{"formula": "Sc3AlCrN5", "sg": "R3m", "xc": "r2SCAN", "energy above competing phases [meV/atom]": 81, "cohesive energy [eV/atom]": 6.04}
{"formula": "rhombohedral silver thallium phosphide (Ag3Tl3P2)", "sg": "No. 166", "xc": "r²SCAN+rVV10", "remark": "with spin-orbit coupling", "energy above competing phases [meV/atom]": 135}
{"formula": "monoclinic calcium magnesium rhodium oxide (CaMgRh2O5)", "sg": "No. 11", "xc": "r2SCAN", "energy above competing phases [meV/atom]": 52, "cohesive energy [eV/atom]": 5.11}
{"formula": "Ti4Pd20AgAu11In4", "sg": "P2/m", "xc": "r2SCAN", "energy above competing phases [meV/atom]": 27}